Simulation summary

HSE12 gives Ca2CrO3I (#129) a magnetic moment of 0.4 μ_B/atom.
r2SCAN predicts that NbFe2B2 (#139) has a K0 of 242 GPa.
r2SCAN predicts that CoSbS (#198) has an E_above_hull of 21 meV per atom, a cohesive energy of the solid of 3.76 eV atom⁻¹, a D_calc of 7.12 g cm⁻³ and an energy of formation including the spin-orbit interaction of -0.348 eV atom⁻¹. When CoSbS (P213) is measured, the density is 7.08 g/cm³ (ullmannite type, high-pressure modification, 298 K, X-ray density).
r2SCAN gives Fe2Ni8Sn (#12) a magnetic moment of 0.9 μ_B/atom.